compound; space group; functional; result
double perovskite Sr2NiTeO6; C2/m; r2SCAN+U; "electron mass (along b) 0.38 m_e; electron mass (at 12° from c) 0.43 m_e; electron mass (at 12° from the normal to the bc plane) 0.44 m_e"
In2Ta3Cl9; C2/m; r2SCAN+rVV10; "electron mass (at 13° from the normal to the ab plane) 3.2 m_e; electron mass (along b) 4.3 m_e; electron mass (at 13° from a) 5.3 m_e"
F1 I1 O1 Ra2; C2/m; r2SCAN+rVV10; "electron mass (at 5° from c) 0.39 m_e; electron mass (across that direction) 0.34 m_e"
Cs3UI2Cl6; C2/m; r2SCAN+U; electron mass (along a) 35 m_e
cesium mercury scandium chloride (CsHgScCl₆); P312; r2SCAN+rVV10; "electron mass (in the ab plane) 1.0 m_e; electron mass (along c) 5.5 m_e"
barium gallium selenide (BaGa₂Se₄); I422; r2SCAN+rVV10; "electron mass (in the ab plane) 0.38 m_e; electron mass (along c) 0.34 m_e"
barium thorium selenide (Ba₃ThSe₇); Imm2; r2SCAN+rVV10; "electron mass (along a) 0.16 m_e; electron mass (along c) 0.96 m_e"
I1 La1 O9 V2; Pbcm; r²SCAN; electron mass (along c) 1.8 m_e
Li1 Na1 O7 P2 Zn1; C222₁; r²SCAN; "electron mass (along b) 0.49 m_e; electron mass (along a) 0.51 m_e; electron mass (along c) 0.55 m_e"